Computed values

Bi1 O4 Ta1 in #8 by r2SCAN → ⟨q_Bader⟩(Bi) 1.98 e, ⟨q_Bader⟩(Ta) 3.02 e, ⟨q_Bader⟩(O) -1.25 e
Ba2 N2 Np1 O2 in #139 by r2SCAN → cell volume per atom 17.7 Å³ per atom
beta-MgMoO4 in C2/m, interstitial Mg by r²SCAN with HSE06 band edges (remark: further charges may be stable) → number of unpaired electrons in the +2 charge state 0.00, number of unpaired electrons in the +1 charge state 1
Cr2 Rh1 Ru1 in #59 by r²SCAN + SOC → magnetocrystalline anisotropy K 0.48 MJ/m³, magnetic anisotropy energy (MAE) 0.081 meV per magnetic atom
TlMnF3 in Pm-3m by HSE06+BSE → binding energy of the first direct exciton 0.857 eV, index of refraction n at a wavelength of 589 nm accounting for electron-hole attraction 1.787
Ho2 K3 Nd1 S6 in #12 by r²SCAN+rVV10 → a-axis hole effective mass 0.64 m_e, hole effective mass along the b axis 0.65 m_e, out-of-plane hole effective mass (⊥ ab) 3.6 m_e
(001)-oriented Al1 Ce1 Co1 surface in #12, spin-paired calculation by r2SCAN → workfunction 2.52 eV
(10-11)-oriented Au3 Sb2 surface in #164, film 9.5 angstroms in thickness by HSE06 → calculated electronic band gap 0.00 eV
Au4 Bi1 Sn3 in #65 by r2SCAN → shear modulus μ 13.7 GPa, modulus of elasticity 38.9 GPa, Poisson's ratio (μ) 0.42, ρ 11.9 g/cm³, bulk modulus B 80.9 GPa, universal anisotropy index A^U 32
CeAm2Po3 in Immm by r²SCAN+rVV10 → minimum Am–Po interatomic distance 3.28 Å, minimum Ce–Po interatomic distance 3.29 Å
Ba3 Ca1 Fe2 Se9 in #156 by LDA (remark: not the ground state) → N(E) within ~0.4 eV of E_F 0.772 states/eV per atom, largest local spin magnetic moment μ_spin 2.493 Bohr magnetons
Cl2 O6 Pb2 Pd1 Se2 in #14 by r2SCAN → hull distance 0.0 meV atom⁻¹, cohesion energy 3.69 eV atom⁻¹, ρ 5.84 g/cm³, formation enthalpy with spin-orbit coupling -0.989 eV atom⁻¹ [measured: Cl2 O6 Pb2 Pd1 Se2 (monoclinic): density 5.897 g/cm³ (calculated from X-ray cell)]
B4 Ca2 Ir4 Pt1 in #69 by r2SCAN → bulk modulus 196 GPa
ordered Ba0.25Sr0.75Cu2B2O6 in #16 by r²SCAN+U → max. atomic-sphere spin moment m_s 0.68 Bohr magnetons, avg. spin splitting (VBM − 1 eV to VBM) 0.018 eV, mean spin-splitting energy over the first 1 eV of the unoccupied bands 0.008 eV, stabilization energy of the best altermagnetic state over the best competing magnetic state 0.1 meV per magnetic atom
Ni-Al-Nb-W metallic glass (22 at.% Al, 12 at.% Nb and 7 at.% W, balance Ni) by r2SCAN (remark: a learned potential made the glass) → mass density 8.554 g/cm³, ΔE_form -0.237 eV atom⁻¹
Cl9 Cs3 Mo2 in #194 by r²SCAN+U+rVV10 → ⟨q_Bader⟩(Cs) 0.88 e, ⟨q_Bader⟩(Mo) 1.70 e, ⟨q_Bader⟩(Cl) -0.67 e
Ba1 P2 Si1 in #122, temperature: 600, bands: hse06, carriers: holes, doping: 19 by r²SCAN's bands fitted to HSE06's (with spin-orbit coupling) → band gap used in the calculation (HSE06 with spin-orbit coupling) 1.51 eV
trigonal praseodymium oxyselenide (0001)/trigonal MgO2H2(0001) heterojunction by r²SCAN+rVV10 with HSE06 band edges (remark: 4f levels left out) → VBO (film − the substrate) 2.40 eV, CBO (film − the substrate) -1.15 eV
(100)-oriented Ag1 Te2 Y1 surface in #113, Te termination above YAg by r²SCAN+rVV10 → surface energy σ 0.62 J/m^2
Ca1 Cr1 O10 Si4 in #130 by r²SCAN+U and HSE06 → static relative permittivity 5.9
Rh1 Y3 Zn2 in #65 by r2SCAN → minimum Y–Rh interatomic distance 2.98 Å, minimum Y–Zn interatomic distance 3.02 Å
La6SiAs2Te3 in C2/m by r²SCAN+rVV10 → Re ε_r at 633 nm wavelength 6.9, absorptive part ε_2 of the complex permittivity for 633 nm light 4.1
BaAgZn2 in R3m by r2SCAN → λ at the reflectance dip 420 nm, reflectance at the dip 28 %
Pt1 Zn1 Zr1 in #62 by r2SCAN → plasma frequency ω_p 3.72 eV, RMS Fermi velocity 4.21 ×10⁵ m/s, ρλ 16.0 ×10⁻¹⁶ Ω m², min. plasma freq. 2.90 eV, largest intraband plasma frequency 4.18 eV, ρ × λ (best axis) 12.7 ×10⁻¹⁶ Ω m²
Au1 Mg1 Rb1 S2 in #67 by RS-DDH → calculated minimum direct band gap 3.804 eV
C16H30N4O2S2 in #2 by r²SCAN+rVV10 → conduction-band density-of-states effective mass 3.4 m_e, effective DOS N_c (T = 300 K) 1.6e+20 cm⁻³, energy separation between the two lowest conduction bands 0.02 eV, effective mass (holes) 11 m_e, hole DOS effective mass 12 m_e, effective density of states at the valence band edge at 300 K 1.1e+21 cm⁻³
F6 K4 Na1 in #167 by r2SCAN → main component V_zz of the EFG tensor at Na -0.13 ×10²¹ V/m², electric field gradient asymmetry η at the sodium nucleus 0.00, size of the Na NMR quadrupolar coupling C_Q 0.328 MHz, max. NQR freq. (Na) 0.164 MHz, main component V_zz of the EFG tensor at F 7.31 ×10²¹ V/m², electric field gradient asymmetry η at the fluorine nucleus 0.08
Al1 Cr6 Ge1 in #200, keeping the Mo6AlGe lattice by HSE06 → N(E) within ~0.2 eV of E_F 0.507 states/eV per atom
Al2O3 in Pbcn, Ag on Al's site by r²SCAN, against HSE06's band edges → donor ionization energy 5.69 eV, energy of the defect's acceptor level (E_VBM = 0) 3.05 eV, ionisation energy of the defect's deepest level with respect to the closer band edge 3.41 eV
Al2 Ga1 In3 Sb6 in #25 by PBEsol → cell volume per atom 31.7 Å³ per atom
F8 Fe1 Na5 in #65 by r²SCAN+U → main component V_zz of the EFG tensor at Fe 2.41 ×10²¹ V/m², electric field gradient asymmetry η at the iron nucleus 0.83
RbMnCl3 in Pm-3m by r²SCAN+U → max. atomic-sphere spin moment m_s 4.47 Bohr magnetons [measured: RbMnCl3 (phase not stated): ordered moment 3.9 μB (for Mn, 4.2 K, from (100)+(003)+(101) magnetic lines, neutron diffraction)]